Calculations on Ag$_4$ZnGa$_3$ (space group Immm) with r²SCAN yield an electronic DOS at the Fermi energy of 0.26 per eV per atom. With r²SCAN, we obtain for Fe4RhAl5 (space group Pmmm) an electronic DOS at the Fermi energy of 0.30 per eV per atom. Calculations on MoCoIr$_2$ (space group Ama2) with r²SCAN yield an electronic DOS at the Fermi energy of 0.52 per eV per atom. Calculations on Ba$_4$RhCu (space group P2/m) with r2SCAN+rVV10 yield an electronic DOS at the Fermi energy of 0.51 per eV per atom.